With HSE, we obtain for SrLaMnTaO6 (Pc) a volume of the conventional unit cell of 264.4 Å³ and a number of atoms in the cell of 20.

With r²SCAN, we obtain for Ge1 Pd2 (P4/nmm) a volume of the unit cell (Z = 2) of 92.88 Å³.

Calculations on Al1 B1 Cu1 O4 (Pnma) with r2SCAN+U yield a unit cell volume of 244.2 Å³ and a number of formula units Z of 4.

Calculations on TaVC2 (P-3m1) with LDA+SOC yield a volume of the unit cell (4 atoms) of 40.92 Å³.